Computed values

Eu<sub>2</sub>Pd<sub>6</sub>B (Fm-3m) was studied in DFT (r2SCAN), where its total spin moment per formula unit equals 0.00 μB.
TiNiGa (P6<sub>3</sub>/mmc) was studied in DFT (r2SCAN), where its net moment equals 0.00 μB/formula unit.
Co2NbSn (Fm-3m) was studied in DFT (r2SCAN), where its total magnetization per formula unit equals 2.99 μB.
Within r2SCAN+rVV10, Cu2MgSiTe4 (Pmn21, No. 31) is found to have a total spin moment of 0.00 μB/formula unit.
Within DFT (PBE), VCr<sub>2</sub>AlO<sub>6</sub> (R3) (remark: not the ground state) is found to have a total magnetic moment of 8.0 μB per formula unit.
Within LAK, LiFeAs (lithium iron arsenide) (P4/nmm) (remark: other calculations of this phase find no net moment) is found to have a net moment per formula unit of 2.28 μB.
Within r2SCAN+rVV10, CsNaSn<sub>2</sub>Sb<sub>2</sub> (Pm) is found to have a magnetic moment per formula unit of 0.00 μB.
CaCo<sub>3</sub>P<sub>2</sub> (C2/m) was studied in DFT (r2SCAN), where its total spin moment equals 0.2 μB/formula unit.
Within r2SCAN+U, K3NaPu2O6 (C2/c, No. 15) is found to have a magnetic moment per formula unit of 8.00 μB.
Within DFT (r2SCAN), HoScO<sub>3</sub> (holmium scandium oxide) (Pnma) (remark: 4f moments left out) is found to have a total magnetization of 0.00 μB per formula unit.
La<sub>3</sub>B<sub>2</sub> (P4/mbm) was studied in DFT (r2SCAN), where its total magnetic moment equals 0.00 μB per formula unit.
Within DFT (r2SCAN), NpTcB<sub>4</sub> (Cmmm) is found to have a magnetic moment of 0.00 μB/formula unit.